DFT results

We ran r²SCAN on orthorhombic lanthanum(III) selenite (Pnma) and found that its hole effective mass along the b axis is 1.2 mₑ, its hole effective mass along the a axis is 5.6 mₑ and its hole effective mass along the c axis is 9.6 mₑ.

When orthorhombic SrAcAgS3 (Cmcm) is calculated with r2SCAN+rVV10, the hole effective mass along the a axis is 1.4 mₑ, the hole effective mass along the b axis is 1.8 mₑ and the hole effective mass along the c axis is 2.4 mₑ.

We ran r²SCAN on monoclinic Ra3IrO6 (C2/m) and found that its hole effective mass along the b axis is 1.6 mₑ, its valence-band hole effective mass at an angle of 10° to the reciprocal axis c* is 9.2 mₑ and its hole mass 10° off the a-axis is 11 mₑ.

When TiICl2 (P-1) is calculated with r2SCAN+U+rVV10, the hole mass along an axis tilted 20° from [1−10] is 3.4 mₑ, the hole mass along an axis tilted 9° from [11−1] is 4.6 mₑ and the hole mass along an axis tilted 14° from [101] is 12 mₑ.

We ran r²SCAN on tetragonal Fr2HgF4 (I4/mmm) and found that its mh* (ab plane) is 1.1 mₑ.

We ran r²SCAN on hexagonal Li6AsP (P-6m2) and found that its mh* (ab plane) is 0.69 mₑ and its hole effective mass along the c axis is 2.8 mₑ.

When orthorhombic Eu3YV4O16 (C222) is calculated with r²SCAN, the hole effective mass along the a axis is 10 mₑ, the hole effective mass along the c axis is 23 mₑ and the hole effective mass along the b axis is 27 mₑ.

When rhombohedral RbLi2SbI6 (R-3) is calculated with r2SCAN+rVV10, the mh* (ab plane) is 1.5 mₑ and the hole effective mass along the c axis is 42 mₑ.

We ran r2SCAN+rVV10 on triclinic C8H10BLiO10 (P-1) and found that its effective hole mass at 14 degrees from the direction perpendicular to the a–c plane is 16 mₑ and its hole mass along an axis tilted 14° from [101] is 34 mₑ.

We ran r²SCAN on Ba3MgRuIrO9 (P-3m1) and found that its mh* (ab plane) is 5.5 mₑ.

When trigonal BaTaNbS6 (P3) is calculated with r2SCAN+rVV10, the mh* (ab plane) is 1.1 mₑ and the hole effective mass along the c axis is 2.6 mₑ.

We ran r2SCAN+rVV10 on trigonal RhTeBr (P3m1) and found that its mh* (ab plane) is 1.6 mₑ and its hole effective mass along the c axis is 1.3 mₑ.

We ran r²SCAN on Nd3GaO6 (Cmc21) and found that its hole effective mass along the c axis is 0.96 mₑ, its hole effective mass along the b axis is 7.7 mₑ and its hole effective mass along the a axis is 11 mₑ.

We ran r2SCAN+rVV10 on C10H16ClNO (P21) and found that its hole effective mass along the a axis is 2.2 mₑ and its hole effective mass along the b axis is 7.3 mₑ.

We ran r2SCAN+U on monoclinic Na2NiMn2O6 (C2/m) and found that its hole effective mass along the b axis is 4.6 mₑ and its hole effective mass along the a axis is 6.2 mₑ.

When Mg2SnS4 (Pnma) is calculated with r²SCAN, the hole effective mass along the b axis is 1.5 mₑ, the hole effective mass along the a axis is 1.5 mₑ and the hole effective mass along the c axis is 2.6 mₑ.

We ran r²SCAN on K2ReO3 (P63/mcm) and found that its mh* (ab plane) is 8.0 mₑ and its hole effective mass along the c axis is 9.7 mₑ.

When C6H10N4 (P21/c) is calculated with r2SCAN+rVV10, the hole effective mass perpendicular to the bc plane is 1.2 mₑ, the hole effective mass along the b axis is 3.0 mₑ and the hole effective mass along the c axis is 8.5 mₑ.

We ran r2SCAN+rVV10 on monoclinic Rb2PuI2Cl4 (C2/m) and found that its valence-band hole effective mass at an angle of 21° to the reciprocal axis c* is 1.5 mₑ and its hole effective mass along the b axis is 5.7 mₑ.

We ran r2SCAN+U+rVV10 on trigonal CsTlWCl6 (P312) and found that its mh* (ab plane) is 1.9 mₑ.

We ran r²SCAN on hexagonal Na3Ca3GaP4 (P63mc) and found that its mh* (ab plane) is 1.2 mₑ and its hole effective mass along the c axis is 0.25 mₑ.

When triclinic MgCoGe2O6 (P-1) is calculated with r2SCAN+U, the hole mass 9° off the a-axis is 19 mₑ and the effective hole mass at 20 degrees from the direction perpendicular to the a–c plane is 34 mₑ.

We ran r2SCAN+rVV10 on monoclinic K3YSb2Te6 (C2/m) and found that its hole effective mass along the a axis is 0.43 mₑ, its hole effective mass along the b axis is 0.43 mₑ and its effective hole mass along the ab-plane normal is 22 mₑ.

We ran r2SCAN+rVV10 on monoclinic Tl2UGeS4 (P2/m) and found that its hole effective mass along the b axis is 0.56 mₑ.

When KTlWS4 (P21/m) is calculated with r2SCAN+rVV10, the hole effective mass along the b axis is 0.60 mₑ, the hole mass 2° off the a-axis is 1.5 mₑ and the valence-band hole effective mass at an angle of 2° to the reciprocal axis c* is 27 mₑ.

When monoclinic KLiSiP2 (C2/m) is calculated with r²SCAN, the hole effective mass along the b axis is 0.29 mₑ and the hole effective mass along the a axis is 1.1 mₑ.

We ran r²SCAN on trigonal AgV3O8 (P-3m1) and found that its mh* (ab plane) is 9.3 mₑ and its hole effective mass along the c axis is 10 mₑ.

When ZnIn2Te2S2 (P1) is calculated with r2SCAN+rVV10, the hole effective mass at 20° from the c axis is 0.19 mₑ, the valence-band hole effective mass at an angle of 13° to the reciprocal axis a* is 1.3 mₑ and the effective hole mass at 17 degrees from the direction perpendicular to the a–c plane is 4.8 mₑ.

We ran r2SCAN+U+rVV10 on orthorhombic Cs2CrBr2Cl2 (Cmce) and found that its hole effective mass along the b axis is 1.4 mₑ, its hole effective mass along the c axis is 1.4 mₑ and its hole effective mass along the a axis is 37 mₑ.

We ran r2SCAN+rVV10 on monoclinic C16H16Cl2O2Sn (Cc) and found that its hole mass along an axis tilted 20° from [10−1] is 8.2 mₑ, its hole effective mass along the b axis is 28 mₑ and its hole mass along an axis tilted 14° from [101] is 37 mₑ.

In the lab, GeTe (R3m) shows a hole mass of 0.3 m_e (2e+20 carriers per cm³, density-of-states). When GeTe (Pmmn) is calculated with r2SCAN+rVV10, the hole effective mass along the a axis is 0.039 mₑ, the hole effective mass along the b axis is 0.054 mₑ and the hole effective mass along the c axis is 0.28 mₑ.

We ran r2SCAN+rVV10 on triclinic C6H18Cl2N2O4 (P1) and found that its hole effective mass at 7° from the b axis is 1.7 mₑ, its hole mass 15° off the a-axis is 13 mₑ and its valence-band hole effective mass at an angle of 8° to the reciprocal axis c* is 39 mₑ.